Simulation summary

According to r2SCAN, PaCe$_{4}$S$_{10}$ in No. 87 has a total spin moment (SOC included) of 0.94 μB per formula unit.

At the r2SCAN+rVV10 level, Cs2AgU3S8 in Cm shows a total spin moment (SOC included) of 4.67 μB per formula unit.

At the r2SCAN+U level, K4ScNp3O12 in C2/m shows a total spin moment (SOC included) of 1.90 μB per formula unit.

According to r2SCAN+rVV10, PtY$_{6}$Te$_{2}$ in No. 189 has a total spin moment (SOC included) of 1.17 μB per formula unit.

At the r2SCAN level, La3PdSn3 in C2/m shows a total spin moment (SOC included) of 0.70 μB per formula unit.

According to r2SCAN, InIr$_{2}$Y$_{5}$ in No. 140 has a total spin moment (SOC included) of 0.42 μB per formula unit.

According to r2SCAN, Ir$_{3}$HfBa$_{4}$O$_{12}$ in No. 166 has a total spin moment (SOC included) of 0.81 μB per formula unit.

According to r2SCAN, Sn$_{2}$Ru$_{2}$La$_{7}$ in No. 44 has a total spin moment (SOC included) of 1.30 μB per formula unit.